First-principles data

* CoAu7Si2 [I4/mmm]: MACE-MPA-0 (machine-learned potential) volume of the conventional unit cell (Z = 2) 353.0 Å³, volume per atom 17.65 Å³
* Ge₃Si [P6₃mc]: PET-OMat-S (machine-learned potential) volume of the conventional unit cell 182.9 Å³, number of atoms in the cell 8
* wurtzite cadmium sulphide [P6₃mc]: revPBE volume of the conventional unit cell (Z = 2) 107.2 Å³
* BaAu2AlGe [F222]: GGA-PBEsol volume of the conventional unit cell 446.9 Å³, number of atoms in the cell 20
* Pb₆TeS₂Se₃ [Cm]: GGA-PBEsol volume of the conventional unit cell 702.0 Å³, number of formula units Z 2, volume per atom 29.25 Å³
* Y2PBrCl [P3m1]: r²SCAN+rVV10 volume of the conventional unit cell 129.3 Å³, number of formula units Z 1
* In₃Al₂As₅ [I4̄m2]: PET-OMat-S (machine-learned potential) volume of the conventional unit cell 540.6 Å³, number of atoms in the cell 20
* C1b MnAuSn: r²SCAN volume of the conventional unit cell (12 atoms) 255.4 Å³
* CsAuClF2 [C2/m]: r²SCAN+SOC volume of the conventional unit cell (Z = 4) 546.3 Å³
* (NO₂)NO₂Cl₂F₄ [Pm]: r²SCAN+D4 volume of the conventional unit cell 198.5 Å³, number of formula units Z 1, volume per atom 16.54 Å³
* apatite calcium fluoride phosphate: r²SCANh volume of the conventional unit cell 519.1 Å³, number of atoms in the cell 42, volume per atom 12.36 Å³
* MgZn₂Se₂Te [Imm2]: GGA-PBEsol volume of the conventional unit cell (Z = 2) 305.6 Å³
* D022 TaAl3 [I4/mmm]: BEEF-vdW volume of the conventional unit cell (Z = 2) 127.2 Å³
* Bi₂In₂Te₅ [P3̄m1]: vdW-DF-cx volume of the conventional unit cell 287.0 Å³, number of formula units Z 1, volume per atom 31.89 Å³
* La₆As₂SbBi₂P [C2/m]: r²SCAN volume of the conventional unit cell 781.8 Å³, number of formula units Z 2
* YSc₂In₂N₅ [Immm]: r²SCAN volume of the conventional unit cell 251.3 Å³, number of formula units Z 2, volume per atom 12.56 Å³
* NbV₃Cu₈ [C2/m]: GGA-PBEsol (remark: doubtful: it relaxed to a cell whose proportions differ from the given one's by over 8%) volume of the conventional unit cell 296.0 Å³, number of atoms in the cell 24
* V₃WCr [C2/m]: r²SCAN volume of the conventional unit cell (Z = 4) 267.1 Å³
* Cr₂CN [Pmmn]: OFR2 volume of the conventional unit cell 65.02 Å³, number of atoms in the cell 8, volume per atom 8.127 Å³
* RbAg₃Sb₂ [C2/m]: r²SCAN volume of the conventional unit cell 642.7 Å³, number of atoms in the cell 24
* Sc2GeSe4 [C2/m]: PET-OMat-S (machine-learned potential) volume of the conventional unit cell (14 atoms) 349.3 Å³
* scheelite-type sodium periodate: r²SCAN+rVV10 volume of the conventional unit cell 324.0 Å³, number of formula units Z 4
* CaMgAg₂ [C2/m]: SG4 volume of the conventional unit cell (Z = 2) 176.4 Å³
* Ba3CdTiN4 [P4/nmm]: r²SCAN volume of the conventional unit cell 361.4 Å³, number of formula units Z 2
* hafnia [Pbca]: r²SCAN volume of the conventional unit cell (24 atoms) 277.1 Å³
* rubidium dichloroiodide [P6₃/mmc]: HSE volume of the conventional unit cell (8 atoms) 383.5 Å³
* Ba₂ScWO₆ [R3̄m]: r²SCAN+U volume of the conventional unit cell (hexagonal axes, 30 atoms) 413.7 Å³, volume per atom 13.79 Å³
* Ti₃SiO₄ [Imm2]: GGA-PBE volume of the conventional unit cell (Z = 2) 171.0 Å³
* TaInS₂ [P6̄m2]: revPBE volume of the conventional unit cell 88.23 Å³, number of formula units Z 1
* GdSb₈(BF₄)₇F₃₆ [Pm]: r²SCAN+rVV10 volume of the conventional unit cell (Z = 1) 1030 Å³
* TaMnFeSn [F4̄3m]: r²SCAN volume of the conventional unit cell 226.2 Å³, number of formula units Z 4, volume per atom 14.13 Å³
* Ge6SiC [P3m1]: GGA-PBEsol volume of the conventional unit cell (8 atoms) 157.1 Å³